First-principles data

r²SCAN predicts that Sr8Al11NbO24Se2 in P-4, No. 81 has a magnetic moment of 0.00 μB/formula unit.
WC gives Cs3FeF6 in Fm-3m, No. 225 (remark: other calculations of this phase find no net moment) a magnetic moment of 5.0 μB/formula unit.
GGA-PBE gives Ru3CoNi4 in P2/m (remark: another spin order may be lower) a magnetic moment of 3.11 μB/formula unit.
r²SCAN predicts that Zr2SiO6 in P2_1/c, No. 14 has a magnetic moment of 0.00 μB/formula unit.
OFR2 predicts that V5C2 in P-1 has a magnetic moment of 0.00 μB/formula unit.
r2SCAN+rVV10 predicts that ZnGa2Te4 (zinc gallium telluride) in Pc, No. 7 has a magnetic moment of 0.00 μB/formula unit.
GGA-PBEsol gives NaFeO2 (sodium ferrite) in P2/c, No. 13 a magnetic moment of 0.00 μB/formula unit.
r2SCAN+rVV10 gives MgSeO3 (magnesium selenite) in Pnma, No. 62 a magnetic moment of 0.00 μB/formula unit.